Computed values

Task: estimate the HSE06 result for NiPrSi (I41md) (remark: other calculations of this phase find no net moment).
Answer: net moment m per formula unit 2.09 Bohr magnetons

Q: What does v2-sregTM give for CaCoSn (P4/nmm) (remark: other calculations of this phase find no net moment)?
A: The net moment m per formula unit is 0.73 Bohr magnetons.